{"compound": "SrPtGa3 intermetallic", "space_group": "I4mm, no. 107", "method": "DFT (r2SCAN)", "E_above_hull [meV/atom]": 22, "atomisation energy per atom [eV per atom]": 3.94, "N(E_F) [per eV per atom]": 0.39, "unrenormalised electronic heat capacity coefficient [mJ/(mol K²)]": 4.65, "crystal density [g/cm³]": 7.99, "formation energy with SOC [eV per atom]": -0.728}
{"compound": "Ga2Se2S", "space_group": "Cc, no. 9", "method": "DFT (r2SCAN)", "phonon contribution to the entropy (T = 50 K) [J/(mol K)]": 23.0, "phonon contribution to the entropy (T = 100 K) [J/(mol K)]": 61.5, "phonon contribution to the entropy (T = 200 K) [J/(mol K)]": 125.0, "phonon contribution to the entropy (T = 298 K) [J/(mol K)]": 169.0, "phonon contribution to the entropy (T = 600 K) [J/(mol K)]": 253.0, "phonon contribution to the entropy (T = 1000 K) [J/(mol K)]": 315.5}
{"compound": "niobium cobalt arsenide NbCoAs", "space_group": "Pnma, no. 62", "method": "PBEsol+DMFT", "electronic specific-heat coefficient γ [mJ/(mol K²)]": 7.176}
{"compound": "SrMg3Sn2 intermetallic", "space_group": "C2/m, no. 12", "method": "DFT (r2SCAN)", "E_above_hull [meV/atom]": 51, "atomisation energy per atom [eV per atom]": 2.65, "N(E_F) [per eV per atom]": 0.33, "unrenormalised electronic heat capacity coefficient [mJ/(mol K²)]": 4.62, "crystal density [g/cm³]": 4.01, "formation energy with SOC [eV per atom]": -0.414}
{"compound": "LaPtAuCd2 intermetallic", "space_group": "I4mm, no. 107", "method": "DFT (r2SCAN)", "E_above_hull [meV/atom]": 3, "atomisation energy per atom [eV per atom]": 3.74, "N(E_F) [per eV per atom]": 0.52, "unrenormalised electronic heat capacity coefficient [mJ/(mol K²)]": 6.10, "crystal density [g/cm³]": 11.04, "formation energy with SOC [eV per atom]": -0.696}
{"compound": "magnesium nickel telluride MgNi2Te3", "space_group": "P6322, no. 182", "method": "PBEsol+DMFT", "electronic specific-heat coefficient γ [mJ/(mol K²)]": 10.794}
{"compound": "chalcopyrite CuAlS2", "space_group": "I-42d, no. 122", "method": "PBEsol, quasi-harmonic to first order, at constant pressure, with the electrons' part, if any", "constant-pressure heat capacity at 300 K calculated with PBEsol [J/(mol K)]": 87.2}
{"compound": "Nb2GeSe2", "space_group": "R-3m, no. 166", "method": "PBEsol+DMFT", "electronic specific-heat coefficient γ [mJ/(mol K²)]": 7.185}